{"formula": "Ca-Zn-Al compound CaZn₂Al", "sg": "Cmcm, No. 63", "xc": "r2SCAN", "Fermi-level DOS projected onto Ca 3d orbitals (per eV per Ca atom)": 0.44, "Fermi-level DOS projected onto Zn 3d orbitals (per eV per Zn atom)": 0.010, "Fermi-level DOS projected onto Al 3p orbitals (per eV per Al atom)": 0.56}
{"formula": "LiAgP₂ (lithium silver phosphide)", "sg": "Cc, No. 9", "xc": "r2SCAN shifted to the HSE06 gap", "calculated onset energy in excess of the band gap E_g [eV]": 0.58, "direct absorption edge (α = 10 μm⁻¹) [eV]": 1.58, "α_dir(589 nm) [per μm]": 27, "ideal solar cell efficiency η (thickness L = 0.5 μm, direct absorption) [%]": 10.0}
{"formula": "BiSbTe₃", "case": "2D sheet, +4% uniaxial strain along a shortest lattice vector, other dimensions held", "xc": "PBEsol", "m_e* [m_0]": 0.09}
{"formula": "Pt(001) on ZnO(11−20) (wurtzite structure)", "xc": "r2SCAN+rVV10", "remark": "this method failed a lab check: a work of adhesion's change between two substrates", "W_sep [J m-2]": 1.68, "work of adhesion (lesser of the work of separation and twice the metal surface energy) [J m-2]": 1.68, "angle of contact [deg]": 109}
{"formula": "SrHf(BO₃)₂", "sg": "R3̄, No. 148", "case": "at 600 K", "xc": "r2SCAN", "frequency at 50% cumulative lattice thermal conductivity [cm-1]": 60, "frequency at 90% cumulative lattice thermal conductivity [cm-1]": 217}
{"formula": "CdSnP₂ chalcopyrite", "xc": "PET-OMAD-S (machine-learned potential)", "heat of formation [eV/atom]": -0.1, "observed": "formation enthalpy = -89.8 kJ/mol, or -0.233 eV/atom"}
{"formula": "Ti4CuGa", "sg": "Cmmm", "xc": "r2SCAN", "average Bader volume of Ti [Å³]": 13.2, "average Bader volume of Cu [Å³]": 18.1, "average Bader volume of Ga [Å³]": 20.9}
{"formula": "LaY₂Cu₃O₆ (lanthanum yttrium copper oxide)", "sg": "C2/m, No. 12", "xc": "PBEsol+U", "m_e* [m_0]": 0.70}
{"formula": "Y-Pt-Ag compound Y₄PtAg₃", "sg": "P4/mmm, No. 123", "xc": "r2SCAN", "modulus of rigidity [GPa]": 30.7, "Young's modulus (Y) [GPa]": 81.8, "Poisson ratio": 0.33, "mass density [g cm⁻³]": 7.86, "bulk modulus under hydrostatic loading [GPa]": 81.6, "universal anisotropy index A^U": 0.07}
{"formula": "NaBeAs", "sg": "P63/mmc", "case": "at 600 K", "xc": "r2SCAN", "phonon thermal conductivity along the a axis [W m-1 K-1]": 5.5, "b-direction phonon thermal conductivity k_ph [W m-1 K-1]": 5.5, "LTC along the c-axis [W m-1 K-1]": 1.3}
{"formula": "CaCdF4", "sg": "I41/amd", "case": "on the lattice of CaZnF4", "xc": "DSH", "calculated minimum direct band gap [eV]": 9.951}
{"formula": "Mg-Fe-Pt compound MgFePt₆", "sg": "P4/mmm, No. 123", "xc": "r2SCAN", "relative gain in the moments on expanding the lattice by 1% in volume [%]": 0.78}
{"formula": "CrSbO₄", "sg": "I4̄m2, No. 119", "xc": "HSE06", "calculated energy gap [eV]": 3.0}
{"formula": "WZ GaAs", "xc": "r2SCAN+rVV10", "B_0 [GPa]": 75, "observed": "GaAs (phase not stated): bulk modulus = 78.4 GPa (single crystal, 77.4 K, from single-crystal elastic constants)"}
{"formula": "Rb4STe", "sg": "R-3m", "xc": "MACE-MPA-0+D3(BJ) (machine-learned potential)", "G_H [GPa]": 5.92, "E_Hill [GPa]": 15.71, "C11 [GPa]": 21.91, "C12 [GPa]": 11.12, "C13 [GPa]": 11.85, "C33 [GPa]": 23.70}
{"formula": "Hf4GaP", "sg": "I422", "xc": "r2SCAN", "Fermi-level DOS projected onto Hf 5d orbitals (per eV per Hf atom)": 0.48, "Fermi-level DOS projected onto Ga 4s orbitals (per eV per Ga atom)": 0.017, "Fermi-level DOS projected onto Ga 4p orbitals (per eV per Ga atom)": 0.14, "Fermi-level DOS projected onto P 3p orbitals (per eV per P atom)": 0.053}